First-principles data

[DFT-r2SCAN] Sr3Ir2O7 in I4/mmm: width of the hyperbolic frequency range = 0.56 eV, average imaginary part of the interband relative permittivity (800–2500 nm) = 1.5
[DFT-r2SCAN] Cu9GaAl2 in P4/mmm: width of the hyperbolic frequency range = 0.00 eV, average imaginary part of the interband relative permittivity (800–2500 nm) = 6.6
[DFT-r2SCAN] Au2In3 in P63/mmc: width of the hyperbolic frequency range = 0.00 eV, average imaginary part of the interband relative permittivity (800–2500 nm) = 49
[DFT-r2SCAN] La2MgIr3Al4 in P-4m2: width of the hyperbolic frequency range = 0.00 eV, average imaginary part of the interband relative permittivity (800–2500 nm) = 40
[r2SCAN+rVV10] La2MgN in R3m: width of the hyperbolic frequency range = 0.00 eV, average imaginary part of the interband relative permittivity (800–2500 nm) = 39
[DFT-r2SCAN] ScNbPd14 in P4/mmm: width of the hyperbolic frequency range = 0.00 eV, average imaginary part of the interband relative permittivity (800–2500 nm) = 44
[DFT-r2SCAN] Ca2IrPtN in P4/mmm: width of the hyperbolic frequency range = 0.00 eV, average imaginary part of the interband relative permittivity (800–2500 nm) = 37
[DFT-r2SCAN] CaAu2Sn3 in C2/m: width of the hyperbolic frequency range = 0.00 eV, average imaginary part of the interband relative permittivity (800–2500 nm) = 48
[DFT-r2SCAN] Mg6GaSn5 in P2/m: width of the hyperbolic frequency range = 0.24 eV, average imaginary part of the interband relative permittivity (800–2500 nm) = 20
[DFT-r2SCAN] Pd6SnTeS in I4mm: width of the hyperbolic frequency range = 0.00 eV, average imaginary part of the interband relative permittivity (800–2500 nm) = 41
[DFT-r2SCAN] YAu6Zn6 in P6/mmm: width of the hyperbolic frequency range = 0.00 eV, average imaginary part of the interband relative permittivity (800–2500 nm) = 66
[DFT-r2SCAN] Sc5Mg2Rh2In in P4/mbm: width of the hyperbolic frequency range = 0.00 eV, average imaginary part of the interband relative permittivity (800–2500 nm) = 37
[DFT-r2SCAN] Y2AgGa in Amm2: width of the hyperbolic frequency range = 0.00 eV, average imaginary part of the interband relative permittivity (800–2500 nm) = 34